formula	space group	case	functional	remark	result	measured
Cd4SiSe6	Cc	-	HSE	-	computed least direct gap 1.79 eV	band gap 1.74 eV (single crystal, direct, photocurrent quantum yield spectra)
KAmO2(CO3)	P63/mmc	-	r²SCAN	-	distance to the next valence band of its spin 0.90 eV	-
Pd5AlGe	P4/mmm	same cell size and shape as Pd5SnGe	HSE	-	density of states within about 0.2 eV of the Fermi level 0.234 states/eV per atom	-
ZrVAl2	P4/mmm	-	MACE-MPA-0 (machine-learned potential)	-	shear modulus (Hill average) 51.58 GPa; Young's modulus (Hill average) 134.1 GPa; elastic constant C11 154.9 GPa; elastic constant C12 72.32 GPa; elastic constant C13 100.1 GPa; elastic constant C33 153.4 GPa	-
alpha-quartz SiO2	P3221	pair made of S substituting for O and a Si-site vacancy (SO–VSi)	r²SCAN	S_O–v_Si(-4) may not be converged	metastable transition level above valence band (-3/-4) 5.65 eV	-
Ca3YAu4	Im-3m	-	r²SCAN	-	mean Bader basin volume (Ca) 13.5 Å³; mean Bader basin volume (Y) 16.2 Å³; mean Bader basin volume (Au) 32.2 Å³	-
Gd3CuO6	P-1	-	r2SCAN and HSE06	-	electronic permittivity 4.71; ionic permittivity 12.8; refractive index 2.17; birefringence 0.371; reflectance below the gap 0.136; electronic polarisability 17.6 Å³ per formula unit	-
TmCrO3	Pnma	U: 5, valence: 3	r2SCAN+U, with Tm³⁺ and U = 5 eV	-	band gap with the 4f electrons by r2SCAN+U 2.94 eV	-
CsCuAuS2	Cmme	-	r2SCAN+rVV10	-	sizes of spin moments (with spin-orbit coupling, Cu) 0.27 μB	-
RbFe2P2	I4/mmm	-	HSE	-	computed least direct gap 1.54 eV	-
Tl3CdBr2Cl3	C2/m	-	G0W0 with spin-orbit coupling	-	computed band gap 3.6 eV	-
MnVF4	Cmmm	-	HSE	-	electronic permittivity 2.34; refractive index 1.53; birefringence 0.020; reflectance below the gap 0.044; electronic polarisability 5.68 Å³ per formula unit	-